We ran r2SCAN on Sc3Mo4 (I4/mmm, No. 139) and found that its smallest molybdenum–molybdenum separation d_min is 2.64 Å and its minimum Sc–Mo interatomic distance is 2.89 Å.
When antifluorite Ag2Te is calculated with Meep, on r²SCAN+rVV10, the extinction ratio of the wire-grid polarizer at 365 nm is 30.6 dB and the wire grid polariser transmission at 365 nm is 65 %.
When NiPd5Cu2 (Pbam, No. 55) is calculated with r2SCAN, the average QTAIM atomic volume of Ni is 10.9 Å³, the average QTAIM atomic volume of Pd is 15.3 Å³ and the average QTAIM atomic volume of Cu is 11.0 Å³.
When YCoSi3 (Cmmm, No. 65) is calculated with r2SCAN, the average QTAIM atomic volume of Y is 14.4 Å³, the average QTAIM atomic volume of Co is 15.1 Å³ and the average QTAIM atomic volume of Si is 17.2 Å³.
We ran r²SCAN+rVV10 with HSE06 band edges on cubic TiPtGe (110) on orthorhombic MgTe2O5 (001) and found that its valence band lineup (film measured from the substrate) is 1.07 eV and its conduction band lineup (film measured from the substrate) is -0.70 eV.
We ran r2SCAN on AgSeO3 (P21/m, No. 11) and found that its mass per unit volume is 6.263 g cm⁻³, its ⟨d_NN⟩ is 1.865 Å, its unit cell dimension a is 5.318 Å, its b-axis lattice constant is 7.046 Å, its length of lattice vector c is 6.798 Å and its conventional-cell β is 102.1 °.
When CrAlF6 (P4/mmm, No. 123) (33% unlike-species pairs, P4/mmm ordering) is calculated with PBEsol, the maximum local spin moment is 2.444 Bohr magnetons and the relative energy E_rel (reference: Fm-3m ordering) is 18.59 meV per atom.
When hydrogen in an interstitial position (H_i) in shcherbinaite (V2O5) is calculated with r²SCAN+rVV10 with HSE06 band edges, the luminescence band width at 300 K for capture of a hole by the defect with charge 0 is 0.41 eV.
When PdCuZn2 (P4/mmm, No. 123) is calculated with r2SCAN, the worst-axis ρ_0λ is 7.87 ×10⁻¹⁶ Ω m².
We ran optB88-vdW on an oxygen dopant on a nitrogen site (O_N) in a sheet of ZrNCl (site fraction 1/8) (remark: doubtful) and found that its electron work function is 4.22 eV.
We ran r2SCAN on MnFe2Ge2 (Pmma, No. 51) and found that its stiffness coefficient c11 is 213 GPa, its stiffness coefficient c12 is 39.7 GPa, its stiffness coefficient c13 is 71.3 GPa, its stiffness coefficient c22 is 217 GPa, its stiffness coefficient c23 is 63.2 GPa and its stiffness coefficient c33 is 223 GPa.
When TiO2 (112) [I41/amd] on orthorhombic CaTiO3 (010) is calculated with r²SCAN+rVV10 with HSE06 band edges, the valence band lineup (film measured from the substrate) is -0.0280 eV and the conduction band lineup (film measured from the substrate) is -0.362 eV.
When HfRh6In5 (Cmmm, No. 65) is calculated with r2SCAN, the Fermi-level density of states g(E_F) in the presence of SOC is 0.30 per eV per atom.
We ran PBEsol on TaNbV2Cr2 (Imm2, No. 44) and found that its volume per atom is 14.1 Å^3/atom.
We ran r²SCAN+rVV10 on HfGe4Bi5 (Pm, No. 6) and found that its volume per atom is 27.8 Å^3/atom.
We ran r2SCAN on LaAu4Zn9 (I4/mcm, No. 140) and found that its electronic DOS at the Fermi energy is 0.35 per eV per atom.